Computed values

Task: estimate the DFT (r2SCAN) result for AuCe₂P₂O (space group P1̄) (for T = 300 K).
Answer: median vg of heat-carrying phonons along the direction of lowest κ 1.3 km s⁻¹ and median relaxation time of heat-carrying phonons along the lowest-κ direction 22 ps

Task: estimate the HSE06+SOC result for electrons in the conduction band of RhSi (space group P2₁/c).
Answer: maximum S²σ/τ at 300 K 11 ×10¹⁰ W/(m K² s), maximum S²σ/τ at 600 K 27 ×10¹⁰ W/(m K² s) and maximum S²σ/τ at 900 K 41 ×10¹⁰ W/(m K² s)